{"formula": "TlCoCl3", "sg": "P63/mmc", "xc": "r2SCAN+U+rVV10", "density [g/cm³]": 5.16, "energy above competing phases [meV/atom]": 18}
{"formula": "monoclinic CaO₆V₂", "sg": "C2/m", "case": "spin-restricted", "xc": "DFT-r2SCAN", "density [g/cm³]": 3.57, "cohesive energy [eV/atom]": 5.97}
{"formula": "hexagonal C₂MoSc", "sg": "P6₃/m", "xc": "DFT-r2SCAN", "density [g/cm³]": 6.14, "energy above competing phases [meV/atom]": 29, "cohesive energy [eV/atom]": 6.69, "states at Fermi level [per eV per atom]": 0.45}
{"formula": "tetragonal As₅Ba₂Li₃Mn₃", "sg": "I-4m2", "xc": "DFT-r2SCAN", "density [g/cm³]": 4.84, "cohesive energy [eV/atom]": 3.41, "states at Fermi level [per eV per atom]": 0.225}